Simulation summary

At the r2SCAN+U level, Rb2K4Co2O5 [P42/mnm] shows a nearest neighbours (Co–O) of 1.82 Å, a nearest neighbours (K–O) of 2.60 Å and a nearest neighbours (Rb–O) of 2.97 Å.
According to DFT-r2SCAN, BaCaGa4O8 [#162] has a nearest neighbours (Ga–O) of 1.83 Å, a nearest neighbours (Ca–O) of 2.36 Å and a nearest neighbours (Ba–O) of 2.97 Å.
At the DFT-r2SCAN level, Sm2Mo4O15 [P-1] shows a nearest neighbours (Mo–O) of 1.72 Å and a nearest neighbours (Sm–O) of 2.31 Å.
According to DFT-r2SCAN, Y2(CN2)NBr [#65] has a nearest neighbours (C–N) of 1.23 Å, a nearest neighbours (Y–N) of 2.19 Å and a nearest neighbours (Y–Br) of 3.17 Å.
At the DFT-r2SCAN level, scheelite-type AgTcO4 shows a nearest neighbours (Tc–O) of 1.73 Å and a nearest neighbours (Ag–O) of 2.50 Å.
At the r2SCAN+rVV10 level, CH4N6 [#14] shows a nearest neighbours (H–N) of 1.02 Å, a nearest neighbours (N–N) of 1.28 Å and a nearest neighbours (C–N) of 1.34 Å.
According to r2SCAN+rVV10, C13H12ClN3O3S [#2] has a nearest neighbours (H–N) of 1.02 Å, a nearest neighbours (C–H) of 1.08 Å, a nearest neighbours (C–O) of 1.22 Å, a nearest neighbours (C–N) of 1.33 Å, a nearest neighbours (C–C) of 1.38 Å and a nearest neighbours (O–S) of 1.43 Å.
At the DFT-r2SCAN level, SrGa12O19 [P63/mmc] shows a nearest neighbours (Ga–O) of 1.83 Å and a nearest neighbours (Sr–O) of 2.80 Å.
According to r2SCAN+rVV10, CsInBiH [P3m1] has a nearest neighbours (In–H) of 1.82 Å, a nearest neighbours (Cs–H) of 2.92 Å and a nearest neighbours (In–Bi) of 2.94 Å.
At the DFT-r2SCAN level, CaV4O10 [Aem2] shows a nearest neighbours (V–O) of 1.58 Å and a nearest neighbours (Ca–O) of 2.34 Å.
At the r2SCAN+U level, Na5Ce3O8 [#166] shows a nearest neighbours (Ce–O) of 2.28 Å and a nearest neighbours (Na–O) of 2.44 Å.
According to DFT-r2SCAN, CaCuO2 [#14] has a nearest neighbours (Cu–O) of 1.94 Å and a nearest neighbours (Ca–O) of 2.34 Å.
At the DFT-r2SCAN level, HfTi2Ni2Pd2As4 [#6] shows a nearest neighbours (Ni–As) of 2.31 Å, a nearest neighbours (Pd–As) of 2.44 Å, a nearest neighbours (Ti–As) of 2.54 Å and a nearest neighbours (Hf–As) of 2.69 Å.
According to r2SCAN+rVV10, Sr3InO [#194] has a nearest neighbours (Sr–O) of 2.54 Å and a nearest neighbours (Sr–In) of 3.67 Å.
At the DFT-r2SCAN level, Sr2CaAg [P4mm] shows a nearest neighbours (Ca–Ag) of 3.22 Å, a nearest neighbours (Sr–Ag) of 3.41 Å and a nearest neighbours (Sr–Sr) of 3.92 Å.
At the DFT-r2SCAN level, LaMgIn2 [#123] shows a nearest neighbours (La–In) of 3.35 Å and a nearest neighbours (Mg–In) of 3.35 Å.
According to r2SCAN+U, Cu6NbO8 [F222] has a nearest neighbours (Cu–O) of 1.90 Å and a nearest neighbours (Nb–O) of 2.13 Å.
At the r2SCAN+rVV10 level, C8H7O2RbTe [#14] shows a nearest neighbours (H–C) of 1.08 Å, a nearest neighbours (C–O) of 1.24 Å, a nearest neighbours (C–C) of 1.39 Å, a nearest neighbours (C–Te) of 2.11 Å and a nearest neighbours (Rb–O) of 2.87 Å.
According to r2SCAN+U, Bi2Cu3O8 [#14] has a nearest neighbours (Cu–O) of 1.83 Å and a nearest neighbours (Bi–O) of 2.18 Å.
According to r2SCAN+rVV10, Sr2TeI2 [#164] has a nearest neighbours (Sr–I) of 3.27 Å and a nearest neighbours (Sr–Te) of 3.34 Å.
At the DFT-r2SCAN level, Hf4CO [#14] shows a nearest neighbours (Hf–C) of 2.24 Å and a nearest neighbours (Hf–O) of 2.25 Å.
According to DFT-r2SCAN, Mg2ZnWN4 [I-42m] has a nearest neighbours (W–N) of 1.87 Å, a nearest neighbours (Mg–N) of 2.07 Å and a nearest neighbours (Zn–N) of 2.07 Å.
According to r2SCAN+rVV10, Y4OsCl4 [#15] has a nearest neighbours (Y–Cl) of 2.82 Å and a nearest neighbours (Y–Os) of 2.87 Å.
According to DFT-r2SCAN, Chevrel-phase Mo3Te4 has a nearest neighbours (Mo–Mo) of 2.67 Å and a nearest neighbours (Mo–Te) of 2.74 Å.
According to r2SCAN+rVV10, Ba7Ga4As9 [#59] has a nearest neighbours (Ga–As) of 2.42 Å and a nearest neighbours (Ba–As) of 3.08 Å.
According to r2SCAN+rVV10, Cs2AgPdCl5 [#123] has a nearest neighbours (Pd–Cl) of 2.32 Å, a nearest neighbours (Ag–Cl) of 2.48 Å and a nearest neighbours (Cs–Cl) of 3.57 Å.
At the DFT-r2SCAN level, BaCuMg2Se4 [#63] shows a nearest neighbours (Cu–Se) of 2.38 Å, a nearest neighbours (Mg–Se) of 2.74 Å and a nearest neighbours (Ba–Se) of 3.22 Å.
According to r2SCAN+rVV10, Li2SeO3 [#2] has a nearest neighbours (Se–O) of 1.69 Å and a nearest neighbours (Li–O) of 1.89 Å.
According to DFT-r2SCAN, MnAu8Ga2 [#2] has a nearest neighbours (Au–Ga) of 2.57 Å and a nearest neighbours (Mn–Au) of 2.79 Å.
At the r2SCAN+U level, CaVF6 [#2] shows a nearest neighbours (V–F) of 1.84 Å and a nearest neighbours (Ca–F) of 2.24 Å.
At the r2SCAN+rVV10 level, La5Ga2Bi2 [#64] shows a nearest neighbours (Ga–Ga) of 2.80 Å, a nearest neighbours (La–Ga) of 3.26 Å and a nearest neighbours (La–Bi) of 3.35 Å.
According to r2SCAN+U, Ba2SrCr2O6 [#139] has a nearest neighbours (Cr–O) of 1.88 Å, a nearest neighbours (Sr–O) of 2.60 Å and a nearest neighbours (Ba–O) of 2.74 Å.